cubic Pd (space group No. 225) | WC | unit cell volume 58.83 Å³ | number of atoms in the cell 4
trigonal Ca3Ni2Cu2As4 (space group No. 164) | r2SCAN meta-GGA | cell volume (11 atoms) 209.0 Å³ | volume per atom 19.00 Å³
YbGeI4 (space group C2/m) | r²SCAN+rVV10 | volume of the unit cell 448.9 Å³ | number of formula units Z 2
hexagonal BaZrO3 (space group No. 194) | r2SCAN meta-GGA | volume of the unit cell 463.8 Å³ | number of formula units Z 6